{"formula": "MoIr₂", "sg": "Cmcm, no. 63", "xc": "DFT (r2SCAN)", "volume of the conventional unit cell [Å³]": 174.5, "number of atoms in the cell": 12}
{"formula": "LiCdIrH₆", "sg": "F4̄3m, no. 216", "xc": "N12", "volume of the conventional unit cell [Å³]": 302.6, "number of formula units Z": 4, "volume per atom [Å³]": 8.406}
{"formula": "Ba2CaPbTi4O12", "sg": "I4mm", "xc": "DFT (PBEsol)", "volume of the conventional unit cell [Å³]": 491.1, "number of atoms in the cell": 40}
{"formula": "Cs2PbC14Bi6", "sg": "Pm", "xc": "r²SCAN+rVV10", "volume of the conventional unit cell [Å³]": 534.3, "number of atoms in the cell": 23}
{"formula": "Nb₂Co₃Ni₃", "sg": "C222, no. 21", "xc": "DFT (r2SCAN)", "volume of the conventional unit cell (Z = 2) [Å³]": 194.8}
{"formula": "AlAs", "xc": "DFT (PBEsol)", "remark": "doubtful", "volume of the conventional unit cell [Å³]": 183.2, "number of atoms in the cell": 8}
{"formula": "CaY₆ThCON₆", "sg": "P4/mmm, no. 123", "xc": "r²SCAN+rVV10", "volume of the conventional unit cell (Z = 1) [Å³]": 241.1, "volume per atom [Å³]": 15.07}
{"formula": "Ni₂AgGe", "sg": "P4/mmm, no. 123", "xc": "DFT (r2SCAN)", "volume of the conventional unit cell [Å³]": 51.86, "number of formula units Z": 1, "volume per atom [Å³]": 12.96}
{"formula": "CuNiRu₂O₆", "sg": "C2/m, no. 12", "xc": "r²SCAN+U", "volume of the conventional unit cell [Å³]": 230.2, "number of atoms in the cell": 20, "volume per atom [Å³]": 11.51}
{"formula": "Ti₂IrAl₂", "sg": "P1̄, no. 2", "xc": "SevenNet-l3i5 (machine-learned potential)", "remark": "doubtful: it relaxed to a cell whose proportions differ from the given one's by over 8%", "volume of the conventional unit cell (Z = 1) [Å³]": 75.69}
{"formula": "Al₂O₃", "sg": "R3̄, no. 148", "xc": "SevenNet-0+D3(BJ) (machine-learned potential)", "volume of the conventional unit cell (hexagonal axes, Z = 6) [Å³]": 269.2, "volume per atom [Å³]": 8.975}
{"formula": "SrHf₃O₇", "sg": "Cm, no. 8", "xc": "DFT (r2SCAN)", "volume of the conventional unit cell [Å³]": 281.6, "number of formula units Z": 2}
{"formula": "Ba2Mg2PBiO", "sg": "Cm", "xc": "DFT (PBEsol)", "volume of the conventional unit cell (14 atoms) [Å³]": 356.6}
{"formula": "CrSiTe3", "sg": "R-3", "xc": "r²SCAN+rVV10", "volume of the conventional unit cell (hexagonal axes) [Å³]": 837.0, "number of atoms in the cell": 30}
{"formula": "Cs₂AgRhCl₆", "sg": "P3̄m1, no. 164", "xc": "r²SCAN+D3(BJ)+SOC", "volume of the conventional unit cell (Z = 1) [Å³]": 280.8, "volume per atom [Å³]": 28.08}
{"formula": "Sr2HfSnO6", "sg": "Fm-3m", "xc": "DFT (PBE)", "volume of the conventional unit cell [Å³]": 563.1, "number of formula units Z": 4}
{"formula": "Pb₂PdBr₆", "sg": "P2₁/c, no. 14", "xc": "r²SCAN+rVV10", "volume of the conventional unit cell (18 atoms) [Å³]": 518.4, "volume per atom [Å³]": 28.80}
{"formula": "Sc₃AlN₄", "sg": "Cmmm, no. 65", "xc": "DFT (r2SCAN)", "volume of the conventional unit cell [Å³]": 171.5, "number of formula units Z": 2}
{"formula": "CrB-type NiB", "xc": "HSEsol", "volume of the conventional unit cell [Å³]": 61.28, "number of formula units Z": 4}
{"formula": "Sc₆Co₇Al₁₆", "sg": "Fm3̄m, no. 225", "xc": "DFT (PBE)", "volume of the conventional unit cell (116 atoms) [Å³]": 1755}
{"formula": "AgCuCdSnSeS₃", "sg": "P1, no. 1", "xc": "HISS", "volume of the conventional unit cell [Å³]": 188.8, "number of formula units Z": 1}
{"formula": "TiMoRu₂", "sg": "P4/mmm, no. 123", "xc": "DFT (r2SCAN)", "volume of the conventional unit cell [Å³]": 58.20, "number of atoms in the cell": 4}
{"formula": "Ti₂N", "sg": "R3̄m, no. 166", "xc": "DFT (PBEsol)", "volume of the conventional unit cell (hexagonal axes) [Å³]": 110.2, "number of atoms in the cell": 9, "volume per atom [Å³]": 12.24}
{"formula": "Pt₃Au", "sg": "R3̄m, no. 166", "xc": "DFT (r2SCAN)", "volume of the conventional unit cell (hexagonal axes, Z = 3) [Å³]": 189.5}
{"formula": "InSn", "sg": "P63/mmc", "xc": "hybrid DFT (HSE06)", "volume of the conventional unit cell [Å³]": 116.2, "number of formula units Z": 2}
{"formula": "YRh4Ge2", "sg": "Pnma", "xc": "DFT (r2SCAN)", "volume of the conventional unit cell [Å³]": 435.1, "number of formula units Z": 4, "volume per atom [Å³]": 15.54}
{"formula": "NiGe2", "sg": "Cmce", "xc": "DFT (r2SCAN)", "volume of the conventional unit cell [Å³]": 355.4, "number of atoms in the cell": 24}
{"formula": "Tl2Hg4GaCl9", "sg": "P-1", "xc": "HSEsol", "volume of the conventional unit cell (Z = 2) [Å³]": 1035}
{"formula": "Sr₂ZnTeO₆", "sg": "Fm3̄m, no. 225", "xc": "hybrid DFT (HSE06)", "volume of the conventional unit cell (40 atoms) [Å³]": 503.2}
{"formula": "Ba₂Sr₆PtIn", "sg": "Fm3̄m, no. 225", "xc": "DFT (r2SCAN)", "volume of the conventional unit cell (40 atoms) [Å³]": 2058}
{"formula": "ScCo₂", "sg": "Fd3̄m, no. 227", "xc": "SevenNet-0 (machine-learned potential)", "volume of the conventional unit cell (24 atoms) [Å³]": 324.1}
{"formula": "Co3Ni2", "sg": "R-3m", "xc": "MEAM (force field)", "volume of the conventional unit cell (hexagonal axes, Z = 3) [Å³]": 165.0, "volume per atom [Å³]": 11.00}